Calculated properties

| Formula | Symmetry | Functional | Result |
|---|---|---|---|
| C12H11Cl2HgNOS | P-1 | r²SCAN+rVV10 | V$_{zz}$ at the N nucleus 4.03 ×10²¹ V/m²; η of the EFG at N 0.62; absolute value of the nuclear quadrupole coupling constant of nitrogen 1.99 MHz; N NQR frequency ν$_{NQR}$ (highest line) 1.80 MHz; V$_{zz}$ at the O nucleus 25.2 ×10²¹ V/m²; η of the EFG at O 0.46 |
| V$_{3}$Hf$_{3}$N | Fd$\bar{3}$m | DFT-r2SCAN | V$_{zz}$ at the Hf nucleus -14.4 ×10²¹ V/m²; η of the EFG at Hf 0.30; absolute value of the nuclear quadrupole coupling constant of hafnium 1172 MHz; Hf NQR frequency ν$_{NQR}$ (highest line) 249 MHz; V$_{zz}$ at the N nucleus 0.36 ×10²¹ V/m²; η of the EFG at N 0.51 |
| Ru$_{2}$W | C2/m | DFT-r2SCAN | V$_{zz}$ at the W nucleus -2.84 ×10²¹ V/m²; η of the EFG at W 0.01 |
| CrTeS | P3m1 | r²SCAN+rVV10 | V$_{zz}$ at the S nucleus -2.45 ×10²¹ V/m²; η of the EFG at S 0.00; absolute value of the nuclear quadrupole coupling constant of sulfur 4.11 MHz; S NQR frequency ν$_{NQR}$ (highest line) 2.06 MHz |
| CuAgF$_{5}$ | P$\bar{1}$ | r²SCAN+U | V$_{zz}$ at the Ag nucleus -21.3 ×10²¹ V/m²; η of the EFG at Ag 0.13; V$_{zz}$ at the Cu nucleus 21.1 ×10²¹ V/m²; η of the EFG at Cu 0.90; absolute value of the nuclear quadrupole coupling constant of copper 112 MHz; Cu NQR frequency ν$_{NQR}$ (highest line) 63.1 MHz |
| TiTaPt2 | P4/mmm | DFT-r2SCAN | V$_{zz}$ at the Ti nucleus 0.43 ×10²¹ V/m²; η of the EFG at Ti 0.00; absolute value of the nuclear quadrupole coupling constant of titanium 2.54 MHz; Ti NQR frequency ν$_{NQR}$ (highest line) 0.545 MHz; η of the EFG at Ta 0.00 |
| Y$_{2}$TlLiS$_{4}$ | Cmcm | DFT-r2SCAN | V$_{zz}$ at the Y nucleus 1.53 ×10²¹ V/m²; η of the EFG at Y 0.35 |
| ZnPdRhHf | I$\bar{4}$m2 | DFT-r2SCAN | V$_{zz}$ at the Hf nucleus -4.83 ×10²¹ V/m²; η of the EFG at Hf 0.00; absolute value of the nuclear quadrupole coupling constant of hafnium 394 MHz; Hf NQR frequency ν$_{NQR}$ (highest line) 84.4 MHz; V$_{zz}$ at the Rh nucleus 2.23 ×10²¹ V/m²; η of the EFG at Rh 0.00 |